Calculated properties

| formula | space group | method | result |
|---|---|---|---|
| Rh2SrZr | P4/mmm, #123 | r2SCAN meta-GGA | cell volume V 81.20 Å³; number of formula units Z 1 |
| Cs3F6Sc | Fm-3m, #225 | HSE06 hybrid DFT | cell volume V (Z = 4) 913.0 Å³; volume per atom 22.83 Å³ |
| Al2BiSbTe4 | P2/m, #10 | MS2 | cell volume V (8 atoms) 214.4 Å³ |
| Pb2Se6Tl | I4/mcm, #140 | r2SCAN+rVV10 | cell volume V (36 atoms) 987.5 Å³ |
| Mo5Se7Te3 | Cm, #8 | PBE+D3(BJ) | cell volume V (30 atoms) 630.9 Å³ |
| CuZn2Ga | P4/mmm | vdW-DF3-opt1 | cell volume V (4 atoms) 56.39 Å³ |
| Cd2F2S | P-3m1, #164 | r2SCAN+rVV10 | cell volume V (5 atoms) 78.80 Å³ |
| AlB2-type B2Zr | - | DFT-LDA | cell volume V (Z = 1) 29.58 Å³ |
| D024 ZrPd3 | P63/mmc | PET-MAD (a learned potential that was trained on r2SCAN), at its own relaxed structure and not DFT's | cell volume V (Z = 4) 256.6 Å³ |
| AgNi2Al3 | P2/m | DFT-LDA | cell volume V 76.93 Å³; number of atoms in the cell 6 |
| Al2C3Ti5 | R-3m, #166 | GGA-PBEsol | cell volume V (hexagonal axes) 387.3 Å³; number of atoms in the cell 30 |
| Ag3CuO2 | R-3m, #166 | r2SCAN+D3(BJ)-ATM | cell volume V (hexagonal axes) 294.7 Å³; number of atoms in the cell 18; volume per atom 16.37 Å³ |